DFT results

compound; space group; case; functional; result; experiment
Mg4Se3S; R3m; -; r²SCAN+rVV10; "D_calc 3.03 g cm⁻³; energy relative to competing phases 40 meV per atom; energy of cohesion 3.80 eV per atom"; -
AlAg; R-3m; -; GGA-PBEsol; "D_calc 6.909 g cm⁻³; mean nearest-neighbour (NN) spacing 2.769 angstrom; unit cell dimension a 2.918 angstrom; cell parameter along the c axis 13.18 angstrom; mean bond length between the Ag site and its 12 nearest neighbours 2.844 angstrom"; -
Fe₄BiLa₃O₁₂; Pm; -; r²SCAN+U; "D_calc 7.09 g cm⁻³; energy relative to competing phases 9 meV per atom"; -
L12 YPt3; Pm-3m; -; BEEF-vdW; "D_calc 15.64 g cm⁻³; DOS(EF) 0.79 per eV per atom"; -
Al₃Pt₂Ca; P6/mmm; -; GGA-PBE; "D_calc 7.77 g cm⁻³; energy relative to competing phases 72 meV per atom; energy of cohesion 4.74 eV per atom; DOS(EF) 0.47 per eV per atom"; -
ScAuBe; P63/mmc; no spin; r²SCAN; "D_calc 8.63 g cm⁻³; energy of cohesion 4.30 eV per atom; DOS(EF) 0.49 per eV per atom"; -
InPt₄Sm; F-43m; -; r²SCAN; "D_calc 15.68 g cm⁻³; energy relative to competing phases -7 meV per atom; DOS(EF) 0.55 per eV per atom"; -
Sc₃Hg₂K₃O₈; P-1; -; r²SCAN; "D_calc 5.36 g cm⁻³; energy relative to competing phases 27 meV per atom; energy of cohesion 4.76 eV per atom"; -
KRbTe; P4/nmm; -; r²SCAN+rVV10; "D_calc 3.23 g cm⁻³; energy relative to competing phases 33 meV per atom; energy of cohesion 2.61 eV per atom"; -
TlAsTe₂; R-3m; -; r²SCAN; "D_calc 7.15 g cm⁻³; energy relative to competing phases 28 meV per atom; energy of cohesion 2.50 eV per atom"; -
K2SiTe3; Cmc21; -; r²SCAN; "D_calc 3.12 g cm⁻³; energy relative to competing phases 65 meV per atom; energy of cohesion 2.93 eV per atom"; -
ZrScPo₂Te₂; P2/m; -; r²SCAN+rVV10; "D_calc 7.05 g cm⁻³; energy of cohesion 4.30 eV per atom; DOS(EF) 0.351 per eV per atom"; -
Al₂CoLi; P4/mmm; -; GGA-PBE; "D_calc 3.76 g cm⁻³; energy of cohesion 3.73 eV per atom; DOS(EF) 0.28 per eV per atom"; -
Sr₃OI₃Br; P-1; -; r²SCAN+rVV10; "D_calc 4.71 g cm⁻³; energy of cohesion 4.14 eV per atom"; -
PuCl2; P42/mnm; -; r²SCAN+rVV10; "D_calc 5.76 g cm⁻³; energy relative to competing phases 99 meV per atom; energy of cohesion 4.35 eV per atom"; -
Re₂CaO₈; P-3m1; no spin; r²SCAN; "D_calc 4.38 g cm⁻³; energy of cohesion 5.79 eV per atom"; Re2CaO8 (phase not stated): density = 4.94 g/cm³
YO₂H; Pmn2₁; -; GGA-PBE; "D_calc 4.30 g cm⁻³; energy relative to competing phases 20 meV per atom; energy of cohesion 5.80 eV per atom"; -
Ga₂Pd₃Ca; P6/mmm; -; r²SCAN; "D_calc 7.76 g cm⁻³; energy of cohesion 4.15 eV per atom; DOS(EF) 0.205 per eV per atom"; -
Cr₃K₂F₉; Cm; -; r²SCAN+U; D_calc 3.37 g cm⁻³; -
Hg₂Li₂O₃; Cmcm; -; r²SCAN; "D_calc 7.36 g cm⁻³; energy relative to competing phases 45 meV per atom; energy of cohesion 2.93 eV per atom"; -
RbO₃; I4/mcm; -; r²SCAN; "D_calc 2.95 g cm⁻³; energy relative to competing phases 50 meV per atom; energy of cohesion 2.98 eV per atom"; -
TaEuCN; R3m; -; r²SCAN; "D_calc 11.27 g cm⁻³; energy of cohesion 6.50 eV per atom; DOS(EF) 0.44 per eV per atom"; -
W₂CO₂; P-6m2; -; r²SCAN; "D_calc 12.03 g cm⁻³; energy relative to competing phases 37 meV per atom; energy of cohesion 7.14 eV per atom; DOS(EF) 0.06 per eV per atom"; -
GeHCl3; Pnma; -; r²SCAN+D4; "D_calc 2.42 g cm⁻³; energy relative to competing phases -6 meV per atom"; -
Y3O4Br; R-3m; -; r²SCAN; "D_calc 5.16 g cm⁻³; energy relative to competing phases 76 meV per atom; energy of cohesion 6.69 eV per atom"; -
ScTaIr2; I4/mmm; -; GGA-PBE; "D_calc 15.34 g cm⁻³; energy of cohesion 7.42 eV per atom; DOS(EF) 0.84 per eV per atom"; -
Ni2P; P-62m; -; r²SCAN; "D_calc 7.54 g cm⁻³; energy of cohesion 4.72 eV per atom; DOS(EF) 0.64 per eV per atom"; density = 7.33 g/cm³ (hexagonal, theoretical density)
In₇Ni₁₄Co; C2/m; -; GGA-PBEsol; "D_calc 9.33 g cm⁻³; DOS(EF) 0.84 per eV per atom"; -
ZrBr; C2/m; -; GGA-PBE; "D_calc 5.32 g cm⁻³; energy relative to competing phases 171 meV per atom; energy of cohesion 4.63 eV per atom; DOS(EF) 0.64 per eV per atom"; -
FeMn₈Ge; I4₁/amd; -; r²SCAN; "D_calc 6.76 g cm⁻³; energy of cohesion 3.48 eV per atom; DOS(EF) 0.51 per eV per atom"; -
YMg2Ni; Cmcm; -; r²SCAN; "D_calc 3.94 g cm⁻³; energy relative to competing phases 8 meV per atom; energy of cohesion 3.26 eV per atom; DOS(EF) 0.58 per eV per atom"; -
Sr4Ti2Sb2O11; I4/m; -; r²SCAN; "D_calc 5.59 g cm⁻³; energy of cohesion 5.58 eV per atom"; -